r²SCAN+rVV10 predicts that CaAu2BiSb (P21/m) has a Sb 5s orbital occupancy per atom of 1.8, an occupied Sb 5s band center relative to the Fermi level of -10.00 eV, a Sb 5p orbital occupancy per atom of 4.1 and an occupied Sb 5p band center relative to the Fermi level of -3.47 eV.

mBJ gives MgCdZn4O6 (magnesium cadmium zinc oxide) (P3m1) a hole effective mass (harmonic mean over directions) of 1.362 m₀.

r²SCAN shifted to the HSE06 gap predicts that RbFeHfS3 (rubidium iron hafnium sulfide) (P-1) has a static refractive index n(0) of 2.74, an ε_inf of 7.50, an index of refraction n for 589 nm light of 2.88, a Δn(λ → ∞) of 0.714, an optical anisotropy Δn (589 nm) of 0.932 and an energy at which direct absorption first reaches 1 per micrometre of 0.96 eV.

MACE-MPA-0 (machine-learned potential) predicts that rhombohedral nickel carbide (+2.4% biaxial strain in the (0001) plane) has a lowest zone-centre optic mode frequency (negative when imaginary) of 106.1 1/cm.

DFT (r2SCAN) predicts that the Sc4GeS3 (001) surface (I4/mmm) has a specific surface energy of 0.73 J/m^2.

GW (G₀W₀@r²SCAN) predicts that MnCrF5 (manganese chromium fluoride) (C2/c) has a calculated band gap of 4.48 eV.

DFT-PBEsol gives dichromium carbide (I4/mcm) a R at 589 nm of 64.20 %, an index of refraction n for 589 nm light of 3.553, an extinction coefficient at 589 nm of 4.356, an index of refraction n for 193 nm light of 2.160 and an extinction coefficient at 193 nm of 2.679.

DFT (r2SCAN) predicts that TiVMo2 intermetallic (F-43m) has a Ti 3d projected DOS at the Fermi level (states/eV per Ti atom) of 0.92, a V 3d projected DOS at the Fermi level (states/eV per V atom) of 1.01 and a Mo 4d projected DOS at the Fermi level (states/eV per Mo atom) of 0.51.

r²SCAN+rVV10 gives Rb2NaLiS2 (rubidium sodium lithium sulfide) (Ibam) an electron effective mass of 0.33 m₀.

r²SCAN+rVV10 with HSE06 band edges gives the orthorhombic GeF2(101)/hexagonal MoTe2(0001) heterojunction a valence band offset of GeF2 with respect to MoTe2 of -1.94 eV and a conduction band offset of GeF2 with respect to MoTe2 of 1.99 eV.

r²SCAN + SOC gives conduction-band electrons in MgCuAs (magnesium copper arsenide) (P4/nmm) (remark: The undoped crystal's own electrons and holes change the coefficient by 10 μV/K or more up to 10¹⁹ per cm³ at 300 K, up to 10²⁰ at 600 K and up to 10²⁰ at 900 K, and the second set's often at heavier doping and lower temperature too. Those values, of which some even have their sign reversed, hang on the gap, and on giving electrons and holes the same relaxation time. r2SCAN usually makes a gap too narrow. HSE06 gives these bands a gap of 0.16 eV) a maximum power factor divided by relaxation time at room temperature of 7.9 ×10¹⁰ W/(m K² s), a maximum power factor divided by relaxation time at 600 K of 30 ×10¹⁰ W/(m K² s) and a maximum power factor divided by relaxation time at 900 K of 66 ×10¹⁰ W/(m K² s).

r²SCAN+rVV10 predicts that ScHBrCl (P6_3mc) (at 300 K) has an a-axis phonon thermal conductivity κ_ph of 14 W m⁻¹ K⁻¹, a lattice contribution to the b-axis thermal conductivity of 14 W m⁻¹ K⁻¹ and a lattice part of the thermal conductivity along c of 1.4 W m⁻¹ K⁻¹.

rSCAN gives Zr2Sn3Se10 (zirconium tin selenide) (C2/m) (+1.6% uniaxial strain along [010]) a calculated minimum direct band gap of 0.680 eV.

DFT (r2SCAN) predicts that CuLa3SiS7 (P6_3) has a largest longitudinal piezoelectric stress constant of 0.46 C m⁻², a maximum longitudinal piezoelectric strain coefficient of 9.2 pC/N, a max. shear d coefficient of 12.4 pC/N, an absolute value of the hydrostatic piezoelectric charge coefficient of 1.3 pC/N, a largest longitudinal piezoelectric voltage constant of 62.2 mV m/N and a largest squared electromechanical coupling coefficient for thickness vibration of 1.5 %.

DFT (r2SCAN) gives Cu3SeS (P6_3mc) (remark: metallic, and in good metals electrons carry most of the heat) a B/G ratio of 5.08, a compressional wave velocity of 4.24 km s⁻¹, a shear-wave speed c_s of 1.67 km s⁻¹, a Debye velocity of 1.90 km s⁻¹, a Debye temperature T_D of 220 K and a κ_L,min of 0.64 W m⁻¹ K⁻¹.

HSE06 + SOC predicts that InSbS (C2/m) has a Seebeck coefficient α at 900 K without doping of -396 μV K⁻¹.

optB88-vdW predicts that the (001) face of Ag7Al3 intermetallic (P-1) (14.0 Å film) has an average DOS within approximately ±0.2 eV of the Fermi level of 0.338 states/eV per atom.

r²SCAN+rVV10 gives the As2SeS2 (01-15) surface (R-3m) (remark: perhaps lowered by a distortion) a specific surface energy of 0.23 J/m^2.

DFT (r2SCAN) gives Sc5Sn2As (scandium tin arsenide) (I4/mcm) an As magnetic moment of -0.06 Bohr magnetons.

DFT (r2SCAN) gives Mg5Au2Sn2 intermetallic (Cmce) a formation energy per atom of -0.32 eV/atom.

r²SCAN+U predicts that FeK2P2O6 (C2/m) has a formation energy relative to the convex hull of 29 meV atom⁻¹ and a ρ_calc of 3.30 g cm⁻³.

hybrid DFT (HSE06) gives BaCu3O4 (barium copper oxide) (Cmmm) (+2% biaxial strain in the (010) plane) (remark: doubtful) a calculated band gap of 2.65 eV.

r²SCAN + SOC gives Mn2PdPt9 intermetallic (P4/mmm) a magnetocrystalline anisotropy energy per unit volume of -1.96 MJ/m³ and a magnetocrystalline energy of -1.1 meV per magnetic atom.

r²SCAN+rVV10 shifted to the HSE06 gap gives Te6O11Cl2 (Cmcm) a static refractive index n(0) of 2.22, an ε_inf of 4.93, an index of refraction n for 589 nm light of 2.31, a Δn(λ → ∞) of 0.087, an optical anisotropy Δn (589 nm) of 0.104 and a reciprocal dispersive power of 19.

DFT (r2SCAN) gives β′-ZnAg a bare intraband plasma frequency ħω_p of 9.67 eV, a −ε_1/ε_2 at 633 nm of 4.4, a solar absorptance of an opaque sample of 17 %, a T_vis of a 10 nm film of 47 % and a mean imaginary part of the interband dielectric function from 800 to 2500 nm of 0.49.

r²SCAN+U predicts that Tl2Pb2NpO6 (thallium lead neptunium oxide) (C2/m) has a net magnetization of 0.052 T.

DFT (r2SCAN) predicts that Fe2Ca2Si2N (C2/m) has a 11 component of the elastic stiffness tensor in Voigt notation of 190 GPa, a 12 component of the elastic stiffness tensor in Voigt notation of 45.3 GPa, a 13 component of the elastic stiffness tensor in Voigt notation of 39.8 GPa, a 22 component of the elastic stiffness tensor in Voigt notation of 152 GPa, a 23 component of the elastic stiffness tensor in Voigt notation of 62.8 GPa and a 33 component of the elastic stiffness tensor in Voigt notation of 144 GPa.

DFT (r2SCAN) predicts that FrBe2F5 (francium beryllium fluoride) (C2) has an average atomic basin volume of francium from Bader analysis of 41.4 Å3, an average atomic basin volume of beryllium from Bader analysis of 1.3 Å3 and an average atomic basin volume of fluorine from Bader analysis of 16.8 Å3.

hybrid DFT (HSE06) gives a cobalt dopant on a lanthanum site (Co_La) in amorphous La40O60 (at.%) (mean over sites) (remark: this method failed its lab check; a learned potential made the glass) a transition level ε(+/0) measured from the VBM of 0.71 eV, a transition level ε(+/0) measured down from the CBM of 4.04 eV, a transition level ε(0/-) measured from the VBM of 1.84 eV, a transition level ε(0/-) measured down from the CBM of 2.92 eV, a transition level ε(-/2-) measured from the VBM of 3.66 eV and a transition level ε(-/2-) measured down from the CBM of 1.10 eV.

hybrid DFT (HSE06) predicts that Rb2ZnH4 (rubidium zinc hydride) (Pnma) has a calculated band gap of 5.19 eV.

r²SCAN and r²SCAN+rVV10 gives Sr2SnS4 (Ama2) (remark: signs depend on the cell's orientation) an ionic contribution to the electro-optic coefficient r42 of 0.82 pm/V, an ionic contribution to the electro-optic coefficient r23 of 0.09 pm/V, an ionic contribution to the electro-optic coefficient r13 of -0.59 pm/V, an ionic contribution to the electro-optic coefficient r33 of 1.08 pm/V and an ionic contribution to the electro-optic coefficient r51 of -0.03 pm/V.

DFT (r2SCAN) gives LAMOX (P1) a 24 component of the elastic stiffness tensor in Voigt notation of 1.5 GPa, a 25 component of the elastic stiffness tensor in Voigt notation of -5.3 GPa, a 26 component of the elastic stiffness tensor in Voigt notation of -0.3 GPa, a 34 component of the elastic stiffness tensor in Voigt notation of 9.5 GPa, a 35 component of the elastic stiffness tensor in Voigt notation of -3.4 GPa and a 36 component of the elastic stiffness tensor in Voigt notation of -1.2 GPa.